Q: What does DFT-LDA give for CaFeOS (P21)?
A: The magnetic moment is 0.00 μB per formula unit.

Task: estimate the r²SCAN result for ZrNb2C3 (C2/m).
Answer: magnetic moment 0.00 μB/formula unit

Q: What does r²SCAN+rVV10 give for inverse perovskite Sc3AlN?
A: The total spin moment per formula unit is 0.00 μB.

Q: What does BEEF-vdW give for Ti2MnFePt4 (Cmmm) (remark: another spin order may be lower)?
A: The magnetic moment is 5.73 μB per formula unit.